Calculated properties

r2SCAN+rVV10 run on Fr2LiYbI6 (Fm-3m) finished: energy above hull = 0.0 meV/atom, states at Fermi level = 0.66 per eV per atom, unenhanced Sommerfeld coefficient = 15.6 mJ/(mol K²), density = 5.53 g/cm³, formation energy with spin-orbit coupling = -1.562 eV/atom
r²SCAN run on Mn2CaSi2 (I4/mmm) finished: energy above hull = 0.0 meV/atom, cohesive energy = 4.07 eV/atom, states at Fermi level = 0.33 per eV per atom, unenhanced Sommerfeld coefficient = 3.95 mJ/(mol K²), density = 3.89 g/cm³
r²SCAN run on Ag3CuSc2 (P4mm) finished: energy above hull = 20 meV/atom, cohesive energy = 3.69 eV/atom, states at Fermi level = 0.35 per eV per atom, unenhanced Sommerfeld coefficient = 5.04 mJ/(mol K²), density = 7.48 g/cm³
r²SCAN run on BaAu10Sb (Pmmm) finished: energy above hull = 82 meV/atom, cohesive energy = 3.42 eV/atom, states at Fermi level = 0.34 per eV per atom, unenhanced Sommerfeld coefficient = 9.7 mJ/(mol K²), density = 14.44 g/cm³, formation energy with spin-orbit coupling = -0.186 eV/atom